Simulation summary

r²SCAN predicts that La3CoZn in C2/m, No. 12 has a magnetic moment of 0.00 μB/formula unit.
MS2 gives pyrophanite (MnTiO3) in R-3, No. 148 (remark: in its own antiferromagnetic order) a magnetic moment of 0.00 μB/formula unit.
GAM predicts that KIn2TiCl6 in R3, No. 146 (remark: another spin order may be lower) has a magnetic moment of 1.0 μB/formula unit.
GGA-PBEsol predicts that NaZnPO4 in Cmcm, No. 63 has a magnetic moment of 0.00 μB/formula unit.